First-principles data

Crystal & Space group & Method & Remark & Result \\
\hline
NbMoSi4 & P2, #3 & r2SCAN & - & unit cell volume (18 atoms) 250.4 Å³ \\
CsRbCaThSe4 & P2/m, #10 & PBEsol & - & unit cell volume (Z = 1) 260.0 Å³ \\
BiSnTe & P-3m1 & r²SCAN+rVV10 & - & unit cell volume 202.6 Å³; number of atoms in the cell 6 \\
Hf3RhC2 & P63/mmc, #194 & r2SCAN & - & unit cell volume 172.0 Å³; number of formula units Z 2 \\
indium gallium zinc oxide (InGaZnO4) & R3m, #160 & vdW-DF-cx & - & unit cell volume (hexagonal axes, 21 atoms) 252.1 Å³ \\
Pb5S4Te & I4/m, #87 & SevenNet-l3i5 (machine-learned potential) & - & unit cell volume 575.0 Å³; number of atoms in the cell 20; volume per atom 28.75 Å³ \\
ZrCo4Ge6 & I-42m & SevenNet-l3i5 (machine-learned potential) & - & unit cell volume 335.0 Å³; number of atoms in the cell 22; volume per atom 15.23 Å³ \\
Sc2PtGa8 & P4/mmm & r2SCAN & - & unit cell volume (11 atoms) 188.6 Å³; volume per atom 17.15 Å³ \\
In2SnBr6 & P21/c, #14 & r²SCAN+rVV10 & - & unit cell volume (36 atoms) 1284 Å³ \\
HfNi4S4 & I-42m, #121 & AM05 & - & unit cell volume 288.9 Å³; number of formula units Z 2 \\
Ta3Si & Pm-3m, #221 & PET-OMat-S (machine-learned potential) & - & unit cell volume (Z = 1) 68.16 Å³ \\
NaTbS2 & R-3m, #166 & r²SCAN+rVV10 & - & unit cell volume (hexagonal axes, 12 atoms) 268.6 Å³; volume per atom 22.38 Å³ \\
α-trilithium hexahydroaluminate & - & PET-OMAD-S (machine-learned potential) & - & unit cell volume (hexagonal axes, Z = 6) 511.6 Å³; volume per atom 8.527 Å³ \\
MgMnPt4Au2N2 & I4/mmm, #139 & HISS & not the ground state & unit cell volume 281.0 Å³; number of formula units Z 2 \\
Mg3InSb3 & C2221 & r2SCAN & - & unit cell volume 873.9 Å³; number of formula units Z 4; volume per atom 31.21 Å³ \\
Fr2Pb2O3 & I213 & r²SCAN+rVV10 & - & unit cell volume 763.8 Å³; number of formula units Z 4 \\
zinc metatitanate (ZnTiO3) & R32, #155 & MACE-MPA-0 (machine-learned potential) & - & unit cell volume (hexagonal axes, Z = 6) 323.8 Å³ \\
Pd3Ag5 & Cmmm, #65 & rev-vdW-DF2 & - & unit cell volume 261.0 Å³; number of atoms in the cell 16; volume per atom 16.31 Å³ \\
GdPd2Al3 & P6/mmm, #191 & r2SCAN & - & unit cell volume (6 atoms) 105.8 Å³ \\
AgNi & Cmmm, #65 & EAM (force field) & - & unit cell volume (16 atoms) 231.8 Å³; volume per atom 14.49 Å³ \\
Ag2SnSSe2 & Cmc21, #36 & PBEsol & - & unit cell volume 615.9 Å³; number of atoms in the cell 24 \\
SrMg2Pt & Cmcm, #63 & PBEsol & - & unit cell volume (16 atoms) 386.7 Å³ \\
ScSCl & Pmmn & r²SCAN+D4 & - & unit cell volume 139.5 Å³; number of formula units Z 2 \\
zinc-blende beryllium telluride & - & PET-OMAD-S (machine-learned potential) & - & unit cell volume 177.0 Å³; number of atoms in the cell 8 \\
TiPtSi2 & Cmcm, #63 & r²SCAN+SOC & - & unit cell volume (16 atoms) 245.6 Å³ \\
Ba3Co3Fe2O12 & Ia-3d, #230 & r²SCAN+U & - & unit cell volume 2197 Å³; number of atoms in the cell 160 \\
Zn2SiGeSb4 & I-4, #82 & PET-MAD-S 1.6 (machine-learned potential) & - & unit cell volume 447.2 Å³; number of atoms in the cell 16; volume per atom 27.95 Å³ \\
KB2C6 & Amm2 & SevenNet-0 (machine-learned potential) & - & unit cell volume 253.4 Å³; number of formula units Z 2 \\
W15MnB16 & C2, #5 & r2SCAN & - & unit cell volume 657.3 Å³; number of formula units Z 2; volume per atom 10.27 Å³ \\
InAl2P2As & P3m1, #156 & PBEsol & - & unit cell volume (Z = 1) 136.9 Å³ \\
BGe2P & I-42d & MS-PBEl & - & unit cell volume (16 atoms) 270.7 Å³; volume per atom 16.92 Å³ \\
CsLu7Se11 & Cmce, #64 & RPBE & - & unit cell volume 4609 Å³; number of atoms in the cell 152; volume per atom 30.32 Å³ \\